Calculated properties

AlB2-type zirconium boride by r²SCAN => mean density of states in a window of roughly ±0.2 eV centred on EF 0.100 states/eV per atom, Drude plasma energy ħω_p averaged over directions 4.466 eV, in-plane Drude plasma frequency 4.527 eV, Drude ħω_p (c-axis component) 4.340 eV, direction-averaged ρλ 23.80 10⁻¹⁶ Ω m², product of resistivity and electron mean free path in the ab plane 23.07 10⁻¹⁶ Ω m²
B33 ZrNi by PBEsol+SOC => mean density of states in a window of roughly ±0.2 eV centred on EF 0.686 states/eV per atom, ⟨vF⟩ 3.125 10⁵ m/s